Crystal & Space group & Functional & Remark & Magnetic moment [μB/formula unit] \\
\hline
MoCo3Al2 & P4/mmm & r2SCAN & - & 0.00 \\
Na$_2$NiSi$_4$O$_{10}$ & P-1 & r2SCAN+U & - & 2.00 \\
NaSr6Ni3O12 & C2 & r2SCAN+U & - & 3.00 \\
VCr$_2$CoAs$_3$ & C2/m & r2SCAN+rVV10 & - & 4.03 \\
K$_4$LiRh$_3$O$_8$ & R-3m & r2SCAN & - & 0.00 \\
Li2Au3Tl2 & P6/mmm & r2SCAN & - & 0.00 \\
Ca$_5$Pd$_7$O$_{12}$ & Pmma & r2SCANh & - & 0.00 \\
PuMg2 & Fd-3m & PBEsol+SOC & another spin order may be lower & 5.63 \\